Computed values

DFT (r2SCAN) gives the 193Ir Mössbauer spectrum of Ir3Te4Se2 in C2/m a site-averaged isomer shift δ$_{IS}$ (rel. to Ir metal) of -0.67 mm/s.

DFT (r2SCAN) predicts that the Mössbauer signal from 193Ir nuclei in Ir$_2$O$_6$Rh in P321, #150 has a site-averaged isomer shift δ$_{IS}$ (rel. to Ir metal) of -0.98 mm/s.

DFT (r2SCAN) predicts that the Mössbauer signal from 193Ir nuclei in Ir$_5$MnZr$_6$ in Cmmm, #65 has a site-averaged isomer shift δ$_{IS}$ (rel. to Ir metal) of 1.68 mm/s.

DFT (r2SCAN) predicts that the Mössbauer signal from 193Ir nuclei in Ir$_3$Ta$_2$Ti in Cmmm, #65 has a site-averaged isomer shift δ$_{IS}$ (rel. to Ir metal) of 1.04 mm/s.

DFT (r2SCAN) gives the Mössbauer signal from 193Ir nuclei in Ir$_3$Mg$_2$PdSn$_4$ in P$\bar{4}$m2, #115 a site-averaged isomer shift δ$_{IS}$ (rel. to Ir metal) of -0.14 mm/s.

DFT (r2SCAN) gives the 193Ir Mössbauer spectrum of Ir3PdGe4 in Pm a site-averaged isomer shift δ$_{IS}$ (rel. to Ir metal) of -0.68 mm/s.

DFT (r2SCAN) gives the Mössbauer signal from 193Ir nuclei in Fe$_2$Ir$_4$Y$_3$ in P$\bar{1}$, #2 a site-averaged isomer shift δ$_{IS}$ (rel. to Ir metal) of 1.17 mm/s.

DFT (r2SCAN) predicts that the Mössbauer signal from 193Ir nuclei in Ir$_4$Sc$_4$Y$_3$ in Immm, #71 has a site-averaged isomer shift δ$_{IS}$ (rel. to Ir metal) of 2.56 mm/s.

DFT (r2SCAN) gives the Mössbauer signal from 193Ir nuclei in FeIr$_3$ in I4/mmm, #139 a site-averaged isomer shift δ$_{IS}$ (rel. to Ir metal) of 0.32 mm/s.

DFT (r2SCAN) gives the 193Ir Mössbauer spectrum of ternary skutterudite Ge3Ir2Se3 in R-3 a site-averaged isomer shift δ$_{IS}$ (rel. to Ir metal) of -0.21 mm/s.